Computed values

Ag₂CdO₄ in I4₁/a, No. 88
functional: DFT (r2SCAN)
electron-phonon coupling λ with 0.05 electrons per atom in r2SCAN: 0.305
logarithmic mean energy of the phonons that couple with 0.05 electrons per atom in r2SCAN: 28.4 meV
superconducting temperature by anisotropic theory with 0.05 electrons per atom in r2SCAN: 0.2 K
superconducting temperature with 0.05 electrons per atom in r2SCAN: 0.2 K